Rh(001) bonded to corundum-structured Al2O3(0001) / r2SCAN+rVV10 with HSE06 band edges / Schottky barrier to the conduction band: 5.48 eV
Ca5Si3/Ge(001) metal-semiconductor junction / r2SCAN with HSE06 band edges / Schottky barrier to the conduction band: 0.266 eV / Schottky barrier to the valence band: 0.386 eV
HfIr3(110) contact on KSmS2(10-14) / r2SCAN+rVV10 with HSE06 band edges (remark: this method failed a lab check: a barrier's change between two metals on one substrate; 4f levels left out) / Schottky barrier to the conduction band: 1.18 eV / Schottky barrier to the valence band: 1.91 eV
Nb(110) contact on CuGaO2(01-12) / r2SCAN+rVV10 with HSE06 band edges (remark: this method failed a lab check: a barrier's change between two metals on one substrate) / Schottky barrier to the conduction band: 0.85 eV / Schottky barrier to the valence band: 1.59 eV